| Compound | Space group | Functional | Remark | Result |
|---|---|---|---|---|
| calcite-type ZnCO₃ | - | HSE | - | volume of the conventional unit cell (hexagonal axes, Z = 6) 284.1 Å³; volume per atom 9.470 Å³ |
| cubic NdCrO₃ | #221 | GGA-PBEsol | - | volume of the conventional unit cell (5 atoms) 54.41 Å³ |
| trigonal Tl₂CrF₆ | #164 | r²SCAN | - | conventional cell volume 138.6 Å³; number of atoms in the cell 9 |
| tetragonal ThTa₇N₂ | #123 | r²SCAN | - | unit-cell volume 174.8 Å³; number of formula units Z 1; volume per atom 17.48 Å³ |
| rhombohedral La₂BiI | #166 | r²SCAN | - | volume of the conventional unit cell (hexagonal axes) 992.9 Å³; number of atoms in the cell 24; volume per atom 41.37 Å³ |
| CoMn7(PO4)12 | P1 | r2SCAN+U | - | volume of the unit cell 782.0 Å³; number of atoms in the cell 68 |
| MgCdPbO4 | Imma | MACE-MPA-0 (machine-learned potential) | - | unit-cell volume (Z = 4) 386.5 Å³; volume per atom 13.81 Å³ |
| hexagonal Y₃Mn₂In₃ | #189 | HISS | doubtful | cell volume 203.5 Å³; number of formula units Z 1 |
| cubic Hf₄CN₃ | #221 | HSE | - | cell volume 94.23 Å³; number of formula units Z 1 |
| monoclinic Sc₄GeSe₂S | #10 | optPBE-vdW | - | unit cell volume 162.3 Å³; number of atoms in the cell 8 |
| orthorhombic PtNiGe₂ | #31 | GGA-PBEsol | - | unit cell volume (Z = 2) 117.7 Å³; volume per atom 14.72 Å³ |
| triclinic Ni₂InGaO₅ | #2 | r2SCAN+U | - | unit cell volume 771.8 Å³; number of formula units Z 8; volume per atom 10.72 Å³ |
| trigonal AlBP₂ | #156 | PBE+D3 | - | volume of the unit cell 63.63 Å³; number of formula units Z 1 |
| triclinic CuAgAs₂O₄ | #1 | GGA-PBEsol | - | unit cell volume 123.5 Å³; number of formula units Z 1 |
| monoclinic LiLuOF₂ | #11 | r²SCAN | - | volume of the unit cell (Z = 2) 117.7 Å³ |
| tetragonal InZn₂ | #139 | r²SCAN | - | unit cell volume (Z = 2) 109.4 Å³ |
| trigonal MgAl₂Te₂S₂ | #164 | r2SCAN+rVV10 | - | volume of the conventional unit cell (7 atoms) 182.5 Å³; volume per atom 26.07 Å³ |
| Lu2Ru2O7 | Fd-3m | r²SCAN | - | unit cell volume (88 atoms) 1016 Å³ |
| orthorhombic CuZn₅ | #65 | GGA-PBEsol | - | volume of the unit cell (Z = 2) 160.1 Å³ |
| orthorhombic SrGa₂Sn₃ | #26 | r²SCAN | - | unit cell volume (Z = 4) 664.8 Å³ |
| Sn3SeTe2 | P-3m1 | GGA-PBEsol | - | unit-cell volume 175.5 Å³; number of atoms in the cell 6 |
| tetragonal TaNi₃Al₂ | #123 | r²SCAN | - | unit cell volume 74.81 Å³; number of atoms in the cell 6 |
| tetragonal Nb₃CN₄ | #86 | r²SCAN | - | volume of the unit cell 428.5 Å³; number of atoms in the cell 32; volume per atom 13.39 Å³ |
| trigonal PbCdMnF₆ | #163 | r2SCAN+U | - | cell volume V (18 atoms) 290.7 Å³ |